{"compound": "CsGaAl2As2Te2", "space_group": "I-4m2", "method": "HSE06+D3", "unit cell volume (Z = 2) [Å³]": 447.7, "volume per atom [Å³]": 27.98}
{"compound": "B2CO", "space_group": "P-4m2", "method": "r2SCAN", "unit cell volume [Å³]": 25.68, "number of formula units Z": 1}
{"compound": "La2FeRh2Zn", "space_group": "Pnma", "method": "PBE", "unit cell volume (Z = 4) [Å³]": 493.2}
{"compound": "IrCoGeSi", "space_group": "P21", "method": "PET-OMat-S (machine-learned potential)", "unit cell volume [Å³]": 106.6, "number of formula units Z": 2, "volume per atom [Å³]": 13.33}
{"compound": "Rb2Co2O5", "space_group": "R32", "method": "r2SCAN+U", "unit cell volume (hexagonal axes, 27 atoms) [Å³]": 545.4}
{"compound": "VO2 (vanadium dioxide)", "space_group": "Pmma", "method": "r2SCAN+U", "unit cell volume (Z = 4) [Å³]": 118.3}
{"compound": "BaBiAs", "space_group": "P2_1/m", "method": "r2SCAN", "unit cell volume [Å³]": 204.8, "number of atoms in the cell": 6}
{"compound": "Fe2Ga2Ge3", "space_group": "P-4m2", "method": "r2SCAN", "unit cell volume [Å³]": 1374, "number of formula units Z": 11}